Simulation summary

formula & space group & functional & remark & result \\
\hline
Ca4Tm9O8H4F15 & P63mc & HSE06 hybrid DFT & 4f levels left out & calculated minimum direct band gap 3.18 eV \\
MgCs$_{3}$H$_{5}$ & I4/mcm, #140 & HSE06 hybrid DFT & - & calculated minimum direct band gap 3.54 eV; calculated energy gap including spin-orbit interaction 3.54 eV \\
Al$_{2}$Sr$_{3}$Sb$_{4}$ & C2/m, #12 & HSE06 hybrid DFT & - & calculated minimum direct band gap 0.18 eV; calculated energy gap including spin-orbit interaction 0.06 eV; calculated minimum direct band gap with spin-orbit coupling 0.16 eV \\
lithium scandium tungstate & C2/c, #15 & HSE06 hybrid DFT & - & calculated minimum direct band gap 4.94 eV; calculated energy gap including spin-orbit interaction 4.88 eV \\